Calculated properties

We ran PET-OMat-S (machine-learned potential) on Pb8Se3S3Te2 (space group F222, orthorhombic) and found that its unit cell volume is 1942 Å³ and its number of formula units Z is 4.
When Hf2Zr2C3Bi2 (space group P-3m1) is calculated with DFT (r2SCAN), the unit cell volume is 165.4 Å³, the number of atoms in the cell is 9 and the volume per atom is 18.38 Å³.